Calculated properties

| Compound | Space group | Method | Strong-absorption edge at α = 10 × 10⁴ cm⁻¹ [eV] | Reflectivity R(λ = 589 nm) [%] | 589 nm refractive index | Absorption index k at 589 nm | 193 nm refractive index | Absorption index k at 193 nm |
|---|---|---|---|---|---|---|---|---|
| Pd2GeS6 | No. 12 | r2SCAN+D3(BJ) | 1.385 | 50.09 | 4.596 | 2.350 | 2.074 | 1.393 |
| TiLi2Na2S2O2 | No. 12 | DFT (r2SCAN) | 2.134 | 24.34 | 2.885 | 0.399 | 1.630 | 0.837 |
| ordered NaSbSe1.5S0.5 | No. 6 | DFT-PBEsol | 1.838 | 45.98 | 4.984 | 1.048 | 0.805 | 1.411 |